First-principles data

r2SCAN predicts that Ga4 Zn3 (space group R-3) has a unit cell volume (hexagonal axes, Z = 6) of 704.3 Å³.
HSE06 gives Ag1 F1 (space group P63/mmc) (remark: doubtful: it relaxed to a cell whose proportions differ from the given one's by over 8%) a unit cell volume of 60.86 Å³ and a number of formula units Z of 2.
PET-OMAD-S (machine-learned potential) gives C1 N1 Ta1 Ti1 (space group P4/mmm) a unit cell volume of 40.85 Å³ and a number of formula units Z of 1.
PBEsol predicts that NbW (space group Fd-3m) has a unit cell volume of 262.8 Å³ and a number of formula units Z of 8.
GFN1-xTB (tight binding) gives C7Ge4Si (space group P3m1) a unit cell volume of 136.5 Å³ and a number of formula units Z of 1.
r2SCAN predicts that Nb4 Pd1 Ta5 (space group P4/mmm) has a unit cell volume of 176.9 Å³ and a number of formula units Z of 1.
r²SCAN0 predicts that O2 Pb1 Sr1 (space group C2/c) has a unit cell volume of 281.1 Å³, a number of formula units Z of 4 and a volume per atom of 17.57 Å³.
r2SCAN gives K1 La1 O6 Ti2 (space group P4/mmm) a unit cell volume of 119.6 Å³, a number of formula units Z of 1 and a volume per atom of 11.96 Å³.
PBEsol+SOC predicts that antiperovskite Sc3InC (space group Pm-3m) has a unit cell volume of 91.46 Å³ and a number of atoms in the cell of 5.
r2SCAN gives RbLiCmO3 (space group Cmcm) a unit cell volume (24 atoms) of 385.9 Å³.
r²SCAN+U gives palmierite-type Ba3V2O8 a unit cell volume (hexagonal axes) of 620.1 Å³ and a number of atoms in the cell of 39.
rigid-ion Morse (force field) gives normal spinel Zn2SnO4 (space group Fd-3m) a unit cell volume (56 atoms) of 629.4 Å³.
MS0 gives Br3 Lu1 (space group P63/m) a unit cell volume (Z = 2) of 292.0 Å³.
HSE06 gives Bi2 Ga1 Mg1 Mn4 Pd8 (space group C2/m) a unit cell volume of 534.7 Å³ and a number of formula units Z of 2.
r2SCAN gives C2 Nb1 Ta1 (space group P4/mmm) a unit cell volume of 44.79 Å³ and a number of formula units Z of 1.
PBE+D3 predicts that Al1 In2 N3 (space group P3m1) has a unit cell volume of 170.0 Å³ and a number of formula units Z of 2.